[DFT (PBEsol)] Cu2InAlS2Se2 (P1, no. 1): unit-cell volume = 167.6 Å³, number of atoms in the cell = 8
[r2SCAN meta-GGA] Co4Ga3Ge (Im-3m): conventional cell volume = 187.4 Å³, number of atoms in the cell = 16
[DFT (PBEsol)] sulvanite-type Cu3VSe4: unit cell volume = 166.3 Å³, number of formula units Z = 1
[DFT (PBE)] AuPb2Si2 (Aea2, no. 41): unit cell volume (Z = 4) = 473.2 Å³, volume per atom = 23.66 Å³
[DFT (PBEsol)] Zr6NiIn2 (P-62m, no. 189): conventional cell volume = 187.7 Å³, number of atoms in the cell = 9
[r2SCAN meta-GGA] RaMoN3 (C2/m, no. 12): unit cell volume (20 atoms) = 349.2 Å³
[TPSS] MgBePb2P2As2 (P1, no. 1): unit-cell volume = 202.7 Å³, number of formula units Z = 1
[r2SCAN meta-GGA] LiYMg6 (P-43m, no. 215): unit cell volume = 765.4 Å³, number of atoms in the cell = 32